According to r2SCAN+rVV10, SrBiO2Cl (Cmcm) has a unit cell volume (20 atoms) of 392.0 Å³ and a volume per atom of 19.60 Å³. According to r2SCAN, In9Ga2Sn (P4/mmm) has a unit cell volume of 300.7 Å³ and a number of atoms in the cell of 12. At the PBEsol level, FeRh4ZnSnPb (I-4m2) shows a unit-cell volume of 482.8 Å³ and a number of atoms in the cell of 32. According to PET-OMat-S (machine-learned potential), Tl2Al3P3S3 (Pmm2) has a cell volume of 270.3 Å³, a number of atoms in the cell of 11 and a volume per atom of 24.57 Å³. According to r2SCAN, W2Ta3C5 (R-3m) has a cell volume V (hexagonal axes, 30 atoms) of 325.7 Å³. At the r2SCAN+rVV10 level, Sc3Ni4Ge4 (Immm) shows a unit cell volume of 325.4 Å³ and a number of atoms in the cell of 22. At the WC level, HfC (P63/mmc) shows a unit-cell volume of 58.49 Å³, a number of formula units Z of 2 and a volume per atom of 14.62 Å³. At the r2SCAN level, YSc2S4 (C2/m) shows a unit cell volume (Z = 2) of 303.1 Å³ and a volume per atom of 21.65 Å³.